r²SCAN run on In2SnSiP4 in Fmm2, T = 600 K finished: frequency below which phonons contribute 50% of κL = 38 1/cm, frequency below which phonons contribute 90% of κL = 81 1/cm
r²SCAN run on Ra2MgB6O12 in R-3 finished: principal component of the electric field gradient at the boron site = 2.56 ×10²¹ V/m², electric field gradient asymmetry η at the boron nucleus = 0.69, B quadrupolar coupling constant CQ (absolute value) = 2.51 MHz, position of the highest-frequency peak in the boron NQR spectrum = 1.35 MHz
r²SCAN run on V3Zn2N (vanadium zinc nitride) in P4132 finished: avg. on-site spring constant k of V = 226 N/m, avg. on-site spring constant k of Zn = 167 N/m, avg. on-site spring constant k of N = 267 N/m
r2SCAN with HSE06 band edges run on Sc4C3 (scandium carbide) in I-43d, scandium self-interstitial, under the most favorable growth conditions for the defect (remark: further charges may be stable) finished: formation energy ΔEf with the Fermi level at the center of the bandgap = 6.42 eV
r2SCAN+U run on NaNi2NpO6 in R3 finished: Ni-projected spin moment magnitude from a calculation with spin-orbit coupling = 1.66 μ_B
r²SCAN run on Gd2Ru2O7 in Fd-3m finished: energy above the ground-state hull = 0.0 meV atom⁻¹, cohesive energy per atom = 6.08 eV per atom, theoretical density = 7.79 g/cm³
r²SCAN run on NiV2Se4 (nickel vanadium selenide) in C2/m (remark: With all its spins parallel, the crystal lies 20 meV per spin above this order in r2SCAN, which is far more than in the model. So its spins don't follow the model, and none of these values can be relied on) finished: θCW = 372 K
r2SCAN, from the Fermi surface run on Y4SbSe3 in R-3m finished: average Drude plasma frequency = 4.49 eV
PBEsol run on La3Au3BiSbPH3 in R3 finished: B0 = 80 GPa
r²SCAN run on La2Pd5Pt5 in Pmmm finished: ωp = 4.31 eV, vF,rms = 4.13 ×10⁵ m/s, ρλ = 12.4 ×10⁻¹⁶ Ω m², ωp,min = 3.62 eV, ωp,max = 4.88 eV, resistivity × MFP along the best axis = 9.11 ×10⁻¹⁶ Ω m²
r2SCAN+rVV10 run on C8H10Cl6Mo2O5S in P-1 finished: average Bader charge of Mo = 2.18 e, average Bader charge of H = 0.08 e, average Bader charge of C = 0.01 e, average Bader charge of O = -1.08 e, average Bader charge of S = 3.22 e, average Bader charge of Cl = -0.51 e
r2SCAN+rVV10 run on SeF in P1 finished: energy above the ground-state hull = 96 meV atom⁻¹, cohesive energy per atom = 2.84 eV per atom, theoretical density = 4.38 g/cm³
r2SCAN+rVV10 run on amorphous BLaAlOx (B:La:Al = 57:31:12) (remark: a learned potential made the glass) finished: density (d) = 4.030 g/cm³, elastic modulus (E) = 66.753 GPa, average cation CN = 4.746, mean bond distance = 2.031 Å, ΔE_form = -3.072 eV per atom
derived from HSE06, and from the study of self-trapping (r2SCAN, with the carrier's self-interaction removed), with any spin-orbit correction run on Ca3SnSi2O9 in P21/c finished: calculated band gap (including any spin-orbit correction) minus the self-trapped electron level depth = 3.13 eV
PBEsol run on YCo2Ge2 in I4/mmm, +1.5% biaxial strain in the (001) plane (remark: without LO-TO splitting) finished: highest optical phonon frequency at Γ = 300 1/cm
r2SCAN+U run on HfTiMoO6 (hafnium titanium molybdenum oxide) in P42nm finished: magnetic moment per atom = 0.0 μ_B/atom
r2SCAN+rVV10 run on Ba7I2Cl12 in P-6 finished: average Bader charge of Ba = 1.60 e, average Bader charge of I = -0.76 e, average Bader charge of Cl = -0.81 e
r²SCAN run on α-strontium metatantalate, (201) surface plane finished: surface electron affinity (semilocal DFT) = 2.68 eV, surface ionisation energy I at the semilocal level = 6.47 eV
PET-OMAD-S+D3(BJ) (machine-learned potential) run on ordered SiSe1.5S0.5 in C2 (remark: doubtful: it relaxed to a cell whose proportions differ from the given one's by over 8%) finished: heat of formation = -0.5 eV per atom
PBE0 run on β-gallium oxide in C2/m, complex of calcium at the gallium position and an oxygen vacancy finished: binding energy of the complex (> 0 is attractive) for (Ca(Ga)–V(O))^3+ formed from Ca(Ga)^+ + V(O)^2+ = 0.48 eV, binding energy of the complex (> 0 is attractive) for (Ca(Ga)–V(O))^2+ formed from Ca(Ga)^0 + V(O)^2+ = 0.63 eV, binding energy of the complex (> 0 is attractive) for (Ca(Ga)–V(O))^+ formed from Ca(Ga)^- + V(O)^2+ = 1.03 eV, binding energy of the complex (> 0 is attractive) for (Ca(Ga)–V(O))^- formed from Ca(Ga)^- + V(O)^0 = 0.50 eV
HSE06 run on α-Mg3Bi2 in P-3m1, interstitial Li finished: charge-state transition level (0/+) referenced to the VBM = 0.24 eV, charge-state transition level (0/+) under the CBM = 0.00 eV
r²SCAN run on Co3RuSb8 (cobalt ruthenium antimonide) in P2/m finished: D(EF) = 0.20 per eV per atom
r2SCAN+rVV10 run on cubic Rb2SnCl6(111) deposited on cubic Cs2SnCl6(111) finished: W_sep = 0.313 J/m^2, shortest nearest-neighbour distance across the interface = 3.58 Å, interface dipole = 0.250 eV
HSE06 run on CoNi3Cu2 in P4mm, (110) surface, 3.5 Å film (remark: doubtful: the cells may be in different spin or electronic states, so their differences needn't come from the stated change) finished: work function = 4.5 eV